Calculated properties

Task: estimate the r²SCAN result for KLiBeF4 (P63).
Answer: vibrational free energy (50 K) 65 meV/atom, vibrational free energy (100 K) 62 meV/atom, vibrational free energy (200 K) 49 meV/atom, vibrational free energy (298 K) 28 meV/atom, vibrational free energy (600 K) -71 meV/atom and vibrational free energy (1000 K) -258 meV/atom

Q: What does r²SCAN give for warwickite MgScO(BO₃)?
A: The vibrational free energy (50 K) is 92 meV/atom, the vibrational free energy (100 K) is 92 meV/atom, the vibrational free energy (200 K) is 86 meV/atom, the vibrational free energy (298 K) is 75 meV/atom, the vibrational free energy (600 K) is 8 meV/atom and the vibrational free energy (1000 K) is -132 meV/atom.

Task: estimate the r²SCAN result for MgMnHfSe₄ (No. 74).
Answer: vibrational free energy (50 K) 26 meV/atom, vibrational free energy (100 K) 21 meV/atom, vibrational free energy (200 K) -2 meV/atom, vibrational free energy (298 K) -36 meV/atom, vibrational free energy (600 K) -184 meV/atom and vibrational free energy (1000 K) -440 meV/atom

Q: What does r²SCAN give for FeB-type HfSi (No. 62)?
A: The vibrational free energy (50 K) is 44 meV/atom, the vibrational free energy (100 K) is 41 meV/atom, the vibrational free energy (200 K) is 27 meV/atom, the vibrational free energy (298 K) is 4 meV/atom, the vibrational free energy (600 K) is -108 meV/atom and the vibrational free energy (1000 K) is -315 meV/atom.

Q: What does r²SCAN give for SrCu₂Ga (No. 166)?
A: The vibrational free energy (50 K) is 24 meV/atom, the vibrational free energy (100 K) is 18 meV/atom, the vibrational free energy (200 K) is -6 meV/atom, the vibrational free energy (298 K) is -41 meV/atom, the vibrational free energy (600 K) is -193 meV/atom and the vibrational free energy (1000 K) is -455 meV/atom.

Q: What does r²SCAN give for gamma-ZrH (P42/mmc)?
A: The vibrational free energy (50 K) is 128 meV/atom, the vibrational free energy (100 K) is 126 meV/atom, the vibrational free energy (200 K) is 116 meV/atom, the vibrational free energy (298 K) is 99 meV/atom, the vibrational free energy (600 K) is 24 meV/atom and the vibrational free energy (1000 K) is -119 meV/atom.

Q: What does r²SCAN give for CuHg2InS4 (Pmn21)?
A: The vibrational free energy (50 K) is 29 meV/atom, the vibrational free energy (100 K) is 23 meV/atom, the vibrational free energy (200 K) is -1 meV/atom, the vibrational free energy (298 K) is -36 meV/atom, the vibrational free energy (600 K) is -186 meV/atom and the vibrational free energy (1000 K) is -443 meV/atom.

Task: estimate the r²SCAN result for Zn2(AsO4)(OH) (P-1).
Answer: vibrational free energy (50 K) 97 meV/atom, vibrational free energy (100 K) 95 meV/atom, vibrational free energy (200 K) 86 meV/atom, vibrational free energy (298 K) 70 meV/atom, vibrational free energy (600 K) -13 meV/atom and vibrational free energy (1000 K) -173 meV/atom

Q: What does r²SCAN give for Y2ZrO5 (Pnma)?
A: The vibrational free energy (50 K) is 64 meV/atom, the vibrational free energy (100 K) is 62 meV/atom, the vibrational free energy (200 K) is 55 meV/atom, the vibrational free energy (298 K) is 39 meV/atom, the vibrational free energy (600 K) is -45 meV/atom and the vibrational free energy (1000 K) is -212 meV/atom.

Q: What does r2SCAN+rVV10 give for P₂S₇ (No. 2)?
A: The vibrational free energy (50 K) is 51 meV/atom, the vibrational free energy (100 K) is 48 meV/atom, the vibrational free energy (200 K) is 33 meV/atom, the vibrational free energy (298 K) is 9 meV/atom, the vibrational free energy (600 K) is -102 meV/atom and the vibrational free energy (1000 K) is -307 meV/atom.

Q: What does r²SCAN give for LaRu₂Al₂B (No. 123)?
A: The vibrational free energy (50 K) is 49 meV/atom, the vibrational free energy (100 K) is 46 meV/atom, the vibrational free energy (200 K) is 33 meV/atom, the vibrational free energy (298 K) is 11 meV/atom, the vibrational free energy (600 K) is -96 meV/atom and the vibrational free energy (1000 K) is -295 meV/atom.

Q: What does r²SCAN give for Ti₄GaC₂ (No. 63)?
A: The vibrational free energy (50 K) is 62 meV/atom, the vibrational free energy (100 K) is 61 meV/atom, the vibrational free energy (200 K) is 53 meV/atom, the vibrational free energy (298 K) is 38 meV/atom, the vibrational free energy (600 K) is -48 meV/atom and the vibrational free energy (1000 K) is -217 meV/atom.

Q: What does r²SCAN give for YFe₂Si₂ (No. 139)?
A: The vibrational free energy (50 K) is 44 meV/atom, the vibrational free energy (100 K) is 43 meV/atom, the vibrational free energy (200 K) is 30 meV/atom, the vibrational free energy (298 K) is 9 meV/atom, the vibrational free energy (600 K) is -98 meV/atom and the vibrational free energy (1000 K) is -299 meV/atom.

Task: estimate the r2SCAN+rVV10 result for Na₂Se₂ (No. 194).
Answer: vibrational free energy (50 K) 24 meV/atom, vibrational free energy (100 K) 18 meV/atom, vibrational free energy (200 K) -6 meV/atom, vibrational free energy (298 K) -41 meV/atom, vibrational free energy (600 K) -194 meV/atom and vibrational free energy (1000 K) -456 meV/atom

Task: estimate the r²SCAN result for Ba₃W₂O₉ (No. 167).
Answer: vibrational free energy (50 K) 59 meV/atom, vibrational free energy (100 K) 56 meV/atom, vibrational free energy (200 K) 41 meV/atom, vibrational free energy (298 K) 19 meV/atom, vibrational free energy (600 K) -87 meV/atom and vibrational free energy (1000 K) -284 meV/atom

Q: What does r2SCAN+rVV10 give for NaMg₂(SO₃)₂(OH)·H₂O (No. 2)?
A: The vibrational free energy (50 K) is 123 meV/atom, the vibrational free energy (100 K) is 122 meV/atom, the vibrational free energy (200 K) is 115 meV/atom, the vibrational free energy (298 K) is 101 meV/atom, the vibrational free energy (600 K) is 31 meV/atom and the vibrational free energy (1000 K) is -112 meV/atom.

Q: What does r2SCAN+rVV10 give for In₂Te₂S (No. 44)?
A: The vibrational free energy (50 K) is 22 meV/atom, the vibrational free energy (100 K) is 15 meV/atom, the vibrational free energy (200 K) is -14 meV/atom, the vibrational free energy (298 K) is -53 meV/atom, the vibrational free energy (600 K) is -218 meV/atom and the vibrational free energy (1000 K) is -497 meV/atom.

Task: estimate the r2SCAN+rVV10 result for HfSeS (No. 11).
Answer: vibrational free energy (50 K) 32 meV/atom, vibrational free energy (100 K) 28 meV/atom, vibrational free energy (200 K) 9 meV/atom, vibrational free energy (298 K) -21 meV/atom, vibrational free energy (600 K) -155 meV/atom and vibrational free energy (1000 K) -392 meV/atom

Task: estimate the r2SCAN+U result for Cr₂SiO₄ (No. 70).
Answer: vibrational free energy (50 K) 80 meV/atom, vibrational free energy (100 K) 79 meV/atom, vibrational free energy (200 K) 71 meV/atom, vibrational free energy (298 K) 57 meV/atom, vibrational free energy (600 K) -19 meV/atom and vibrational free energy (1000 K) -174 meV/atom

Q: What does r2SCAN+rVV10 give for CH₄LiN₃ (No. 14)?
A: The vibrational free energy (50 K) is 210 meV/atom, the vibrational free energy (100 K) is 209 meV/atom, the vibrational free energy (200 K) is 205 meV/atom, the vibrational free energy (298 K) is 198 meV/atom, the vibrational free energy (600 K) is 154 meV/atom and the vibrational free energy (1000 K) is 58 meV/atom.

Task: estimate the r2SCAN+U result for CaZnFe(AsO4)2(O2) (P-1).
Answer: vibrational free energy (50 K) 71 meV/atom, vibrational free energy (100 K) 70 meV/atom, vibrational free energy (200 K) 60 meV/atom, vibrational free energy (298 K) 43 meV/atom, vibrational free energy (600 K) -45 meV/atom and vibrational free energy (1000 K) -215 meV/atom

Q: What does r²SCAN give for X1-Lu₂SiO₅?
A: The vibrational free energy (50 K) is 75 meV/atom, the vibrational free energy (100 K) is 74 meV/atom, the vibrational free energy (200 K) is 65 meV/atom, the vibrational free energy (298 K) is 49 meV/atom, the vibrational free energy (600 K) is -35 meV/atom and the vibrational free energy (1000 K) is -199 meV/atom.

Task: estimate the r2SCAN+rVV10 result for monoclinic InSe (C2/m).
Answer: vibrational free energy (50 K) 22 meV/atom, vibrational free energy (100 K) 16 meV/atom, vibrational free energy (200 K) -11 meV/atom, vibrational free energy (298 K) -48 meV/atom, vibrational free energy (600 K) -208 meV/atom and vibrational free energy (1000 K) -480 meV/atom

Q: What does r²SCAN give for Tm₂S₃ (No. 206)?
A: The vibrational free energy (50 K) is 34 meV/atom, the vibrational free energy (100 K) is 31 meV/atom, the vibrational free energy (200 K) is 13 meV/atom, the vibrational free energy (298 K) is -16 meV/atom, the vibrational free energy (600 K) is -145 meV/atom and the vibrational free energy (1000 K) is -375 meV/atom.

Q: What does r2SCAN+rVV10 give for La2(C3H2O6)3·6H2O (R32)?
A: The vibrational free energy (50 K) is 176 meV/atom, the vibrational free energy (100 K) is 175 meV/atom, the vibrational free energy (200 K) is 168 meV/atom, the vibrational free energy (298 K) is 157 meV/atom, the vibrational free energy (600 K) is 98 meV/atom and the vibrational free energy (1000 K) is -21 meV/atom.

Q: What does r2SCAN+rVV10 give for Cs₂AgNbSe₄ (No. 70)?
A: The vibrational free energy (50 K) is 20 meV/atom, the vibrational free energy (100 K) is 11 meV/atom, the vibrational free energy (200 K) is -20 meV/atom, the vibrational free energy (298 K) is -63 meV/atom, the vibrational free energy (600 K) is -237 meV/atom and the vibrational free energy (1000 K) is -528 meV/atom.

Task: estimate the r²SCAN result for ScTiSbO₆ (No. 163).
Answer: vibrational free energy (50 K) 73 meV/atom, vibrational free energy (100 K) 72 meV/atom, vibrational free energy (200 K) 65 meV/atom, vibrational free energy (298 K) 51 meV/atom, vibrational free energy (600 K) -25 meV/atom and vibrational free energy (1000 K) -180 meV/atom

Task: estimate the r2SCAN+rVV10 result for CsSmZnTe₃ (No. 63).
Answer: vibrational free energy (50 K) 16 meV/atom, vibrational free energy (100 K) 7 meV/atom, vibrational free energy (200 K) -25 meV/atom, vibrational free energy (298 K) -69 meV/atom, vibrational free energy (600 K) -249 meV/atom and vibrational free energy (1000 K) -548 meV/atom

Task: estimate the r²SCAN result for LiNbF₆ (No. 148).
Answer: vibrational free energy (50 K) 55 meV/atom, vibrational free energy (100 K) 53 meV/atom, vibrational free energy (200 K) 40 meV/atom, vibrational free energy (298 K) 18 meV/atom, vibrational free energy (600 K) -86 meV/atom and vibrational free energy (1000 K) -280 meV/atom

Task: estimate the r²SCAN result for ScPtP (No. 62).
Answer: vibrational free energy (50 K) 37 meV/atom, vibrational free energy (100 K) 33 meV/atom, vibrational free energy (200 K) 16 meV/atom, vibrational free energy (298 K) -12 meV/atom, vibrational free energy (600 K) -138 meV/atom and vibrational free energy (1000 K) -364 meV/atom

Task: estimate the r2SCAN+U result for Ba₄NiSbO₈ (No. 65).
Answer: vibrational free energy (50 K) 50 meV/atom, vibrational free energy (100 K) 48 meV/atom, vibrational free energy (200 K) 35 meV/atom, vibrational free energy (298 K) 13 meV/atom, vibrational free energy (600 K) -93 meV/atom and vibrational free energy (1000 K) -291 meV/atom

Task: estimate the r²SCAN result for SrNb₂O₄ (No. 57).
Answer: vibrational free energy (50 K) 68 meV/atom, vibrational free energy (100 K) 67 meV/atom, vibrational free energy (200 K) 60 meV/atom, vibrational free energy (298 K) 45 meV/atom, vibrational free energy (600 K) -34 meV/atom and vibrational free energy (1000 K) -195 meV/atom